## Ta₄InBa₃O₁₂ (space group Im-3m, #229)
DFT-r2SCAN results
volume of the unit cell (Z = 2): 543.2 Å³

## In₄Ag₄Se₃S₅ (space group P1, #1)
DFT-r2SCAN results
conventional cell volume: 413.4 Å³
number of atoms in the cell: 16

## Au₂InSb (space group Cm, #8)
DFT-PBEsol results
unit cell volume (8 atoms): 181.4 Å³
volume per atom: 22.67 Å³

## Zn₂Cu₂Y₃P₅ (space group R3m, #160)
DFT-r2SCAN results
unit cell volume (hexagonal axes, 36 atoms): 667.8 Å³